DFT results

| compound | space group | case | method | remark | result |
|---|---|---|---|---|---|
| YSF | P63/mmc | F vacancy, site 2d at 1/3 2/3 0.75 | r²SCAN with HSE06 band edges | The perfect crystal gains by a distortion that a defect or a carrier set off in another calculation, so it is probably unstable at 0 K, and these numbers are for the undistorted form | (+1/0) charge transition level above the VBM 3.53 eV; (+1/0) charge transition level below the CBM 0.05 eV |
| NbRuRhGa | I-4m2 | - | DFT-r2SCAN | - | ε_2^inter(0.5 eV) 8.1; ε_2^inter(0.75 eV) 11; ε_2^inter(1 eV) 13; ε_2^inter(1.25 eV) 15; ε_2^inter(1.5 eV) 20; ε_2^inter(2 eV) 25 |
| MnHfTe4 | P2/m | - | r²SCAN+rVV10 | - | ρλ product along the least favorable axis 46.7 ×10⁻¹⁶ Ω m²; spin polarization of the current 45 % |
| Zr3ZnC2 | P6_3/mmc | - | DFT-r2SCAN | - | Zr-4d N(E_F) per eV per Zr atom 0.54; Zn-3d N(E_F) per eV per Zn atom 0.012; C-2p N(E_F) per eV per C atom 0.10 |
| VOF2 | P2_1/c | - | DFT-HSE06 | - | calculated band gap E_g 3.69 eV |
| BaInGaF6 | P3m1 | silicon substitutional on gallium (SiGa), at the defect's most favorable μ limit | r²SCAN with HSE06 band edges | - | defect formation energy at mid-gap 1.11 eV |
| CrMoP2 | P-3m1 | 1 + 1 superlattice | DFT (LDA) | - | electronic DOS in a window of about ±0.4 eV centered on the Fermi energy 0.539 states/eV per atom |
| La2MgVO6 | R-3 | - | DFT-HSE06 | - | calculated lowest direct bandgap 2.90 eV |
| CaSeBr | C2/m | - | r²SCAN+rVV10 | - | Bader partial charge averaged over Ca sites 1.53 e; Bader partial charge averaged over Se sites -0.73 e; Bader partial charge averaged over Br sites -0.80 e |
| apatite-type NaSr3Y(PO4)3F | P-3 | - | DFT-r2SCAN | - | E_g (r2SCAN, no SOC) 6.20 eV |
| TaMoN2 | Cmc2_1 | - | PET-OMAD-S (machine-learned potential) | - | mean atomic volume 10.3 A^3/atom |
| Ce3Pb4Sn3 | Cmmm | - | DFT-r2SCAN | - | spontaneous magnetization 0.048 T; electron spin polarisation at ε_F 3 % |